* elpasolite GaKCs$_2$F$_6$: PBEsol volume of the conventional unit cell 718.0 Å³, number of atoms in the cell 40
* Ni$_4$HgCdO$_8$ (#119): PBE volume of the conventional unit cell 319.9 Å³, number of formula units Z 2
* Cu$_3$SbSe$_4$ (#215): PET-OMAD-S (machine-learned potential) unit cell volume 160.1 Å³, number of formula units Z 1, volume per atom 20.01 Å³
* Zr$_2$TiHfS$_8$ (#21): PBE unit cell volume 558.8 Å³, number of formula units Z 2